First-principles data

Crystal & Symmetry & System & Functional & Effective mass of electrons [mₑ] \\
\hline
CaMg2Bi2 & P-3m1 & at 1 GPa & GLLB-SC & 0.31 \\